Cu3Au-type HfPt3 by rev-vdW-DF2 => density of states within about 0.2 eV of the Fermi level 0.071 states/eV per atom, shear modulus (Hill average) 118.7 GPa, Young's modulus (Hill average) 306.8 GPa, elastic constant C11 374.3 GPa, elastic constant C12 182.9 GPa, elastic constant C44 137.0 GPa
amorphous Ge5Sb39Se56 by r2SCAN with HSE06's shift (remark: a learned potential made the glass) => refractive index at 1550 nm 3.381
spinel ZnCr2S4 in Fd-3m by PBEsol+U (remark: without LO-TO splitting) => top optical phonon 379 cm⁻¹
O7Sc2V2 in Fd-3m by r2SCAN+U => theoretical least direct gap 1.09 eV
Cu2P7 in C2/m, electron transport by r2SCAN + spin-orbit coupling (remark: The undoped crystal's own electrons and holes change the coefficient by 10 μV/K or more up to 10¹⁹ per cm³ at 900 K, and the second set's often at heavier doping and lower temperature too. Those values hang on the gap, and on giving electrons and holes the same relaxation time. r2SCAN usually makes a gap too narrow) => Seebeck coefficient at 600 K (doping 1e+18 per cm³) -629 μV/K, Seebeck coefficient at 600 K (doping 1e+19 per cm³) -434 μV/K, Seebeck coefficient at 600 K (doping 1e+20 per cm³) -242 μV/K, Seebeck coefficient at 600 K (doping 1e+21 per cm³) -76 μV/K
2H-CuO2Y, F at the O position (F_O) by r2SCAN with HSE06 band edges => zero phonon line (hole capture at charge 0) 2.52 eV, relaxation energy (hole capture at charge 0) 0.96 eV, mean phonon energy (hole capture at charge 0) 42 meV, classical barrier to nonradiative capture (hole capture at charge 0) 0.63 eV, emission peak if radiative (hole capture at charge 0) 1.55 eV, emission width at 300 K (hole capture at charge 0) 0.58 eV
InNbSSe in P3m1 by DFT-r2SCAN => reflectance (450 nm) 41 %, reflectance (550 nm) 37 %, reflectance (633 nm) 41 %, reflectance (650 nm) 41 %
B2 MnPd, +2.4% biaxial strain in the (001) plane by DFT-r2SCAN (remark: not the ground state; without LO-TO splitting) => top optical phonon 203 cm⁻¹
Eu2Cu6P5 in I4/mmm by DFT-r2SCAN => states at the Fermi level per eV per atom of its element (Eu 5d) 0.15, states at the Fermi level per eV per atom of its element (Eu 4f) 0.47, states at the Fermi level per eV per atom of its element (Cu 3d) 0.080, states at the Fermi level per eV per atom of its element (P 3p) 0.20
B2 MnNi in Pm-3m by BEEF-vdW => density of states within about 0.4 eV of the Fermi level 0.702 states/eV per atom, spin polarisation near the Fermi level -52.11 %, largest spin moment on one atom 3.568 μB
UPu5P6 in C2/m by DFT-r2SCAN => mean Bader basin volume (U) 21.0 Å³, mean Bader basin volume (Pu) 20.9 Å³, mean Bader basin volume (P) 26.3 Å³
AuIn4 in Ccce by DFT-r2SCAN => bulk modulus 52 GPa
C2Cr4GeIn in P-6m2 by DFT-r2SCAN => states at the Fermi level per eV per atom of its element (Cr 3d) 0.66, states at the Fermi level per eV per atom of its element (In 5s) 0.031, states at the Fermi level per eV per atom of its element (In 5p) 0.32, states at the Fermi level per eV per atom of its element (Ge 4s) 0.041, states at the Fermi level per eV per atom of its element (Ge 4p) 0.37, states at the Fermi level per eV per atom of its element (C 2p) 0.080
V3CS3 in P21/m by DFT-r2SCAN => plasma frequency 1.56 eV, rms Fermi velocity 2.41 ×10⁵ m/s, resistivity times mean free path 50.2 ×10⁻¹⁶ Ω m², lowest plasma frequency 0.49 eV, highest plasma frequency 2.31 eV, resistivity times mean free path along best axis 21.5 ×10⁻¹⁶ Ω m²
molybdenite (MoS2) in P63/mmc, Cl-Nb pair (Cl_S–Nb_Mo) by DFT-HSE06 => binding energy (positive if they attract) (Fermi level at the valence band's top) 0.71 eV, binding energy (positive if they attract) (Fermi level at mid-gap) 0.71 eV, binding energy (positive if they attract) (Fermi level at the conduction band's bottom) 0.23 eV, binding energy (positive if they attract) (between neutral defects) 1.60 eV
SrAg4Sb2 in R-3m, holes by HSE06 + spin-orbit coupling => Seebeck coefficient at 600 K (doping 1e+18 per cm³) -27 μV/K, Seebeck coefficient at 600 K (doping 1e+19 per cm³) -27 μV/K, Seebeck coefficient at 600 K (doping 1e+20 per cm³) -24 μV/K, Seebeck coefficient at 600 K (doping 1e+21 per cm³) 17 μV/K
Sc6SbSe4 in Cmcm by DFT-r2SCAN (remark: the magnetic order is undecided) => net moment 0.00 μB per atom
PSbZn in R3m, on the lattice of HgSbP by DFT-PBEsol => elastic constant C44 2.39 GPa
AsBaSi in P-6m2 by SCAN => density of states within about 0.2 eV of the Fermi level 0.411 states/eV per atom, mean Fermi velocity 7.072 10⁵ m/s
CaMgO4Zn2 in Pmn21 by DFT-r2SCAN => energy of formation -2.29 eV per atom
Li2YNpCl8 in P2/m by r2SCAN+rVV10 => sizes of spin moments (with spin-orbit coupling, Np) 3.52 μB, net spin moment (with spin-orbit coupling) 3.87 μB per formula unit
O7Sr2Ta2 in Fd-3m by DFT-HSE06 => electronic permittivity 4.22, refractive index 2.05, birefringence 0.000, reflectance below the gap 0.119, electronic polarisability 18.6 Å³ per formula unit
Ce2KRb3Se6 in C2/m by r2SCAN+rVV10 shifted to the HSE06 gap => refractive index at long wavelengths 2.31, electronic permittivity 5.36, refractive index at 589 nm 2.86, birefringence at long wavelengths 0.254, birefringence at 589 nm 0.671, onset of direct absorption at 1 per μm 2.02 eV
Mo2Ta in I4/mmm by DFT-HSE06 => density of states within about 0.4 eV of the Fermi level 0.368 states/eV per atom
InSbS3 in Cmc21, -2.4% uniaxial strain along [010] by PBEsol+D3(BJ) => theoretical smallest direct gap 1.106 eV
CdSSeZn in P3m1, at 300 K by DFT-r2SCAN => lattice thermal conductivity 10 W/(m K), isotopically pure lattice thermal conductivity 11 W/(m K), lattice thermal conductivity in 100 nm grains 5.0 W/(m K), lattice thermal diffusivity 6.4 mm²/s, isochoric heat capacity 1.62 MJ/(m³ K), heat capacity weighted anharmonic linewidth percent of frequency 1.1
VW in Pm-3m by DFT-r2SCAN => states at the Fermi level 0.86 per eV per atom
Ag2RhSc3 in Cmmm by DFT-r2SCAN => wavelength (dip in reflectance) 480 nm, reflectance (dip in reflectance) 29 %
ScSnNbO6 in P42nm, electrons by HSE06 + spin-orbit coupling => Seebeck coefficient at 600 K (doping 1e+18 per cm³) -620 μV/K, Seebeck coefficient at 600 K (doping 1e+19 per cm³) -423 μV/K, Seebeck coefficient at 600 K (doping 1e+20 per cm³) -232 μV/K, Seebeck coefficient at 600 K (doping 1e+21 per cm³) -88 μV/K
CeIrAl4Ga2 in P4/mmm, on the lattice of CeIrAl4Si2 by DFT-HSE06 => theoretical band gap 0.00 eV
PdSe2 in C2/c, holes by HSE06 + spin-orbit coupling => Seebeck coefficient at 300 K (doping 1e+18 per cm³) 641 μV/K, Seebeck coefficient at 300 K (doping 1e+19 per cm³) 443 μV/K, Seebeck coefficient at 300 K (doping 1e+20 per cm³) 251 μV/K, Seebeck coefficient at 300 K (doping 1e+21 per cm³) 93 μV/K
GeTaV in Imma by DFT-r2SCAN => volume 15.0 Å³ per atom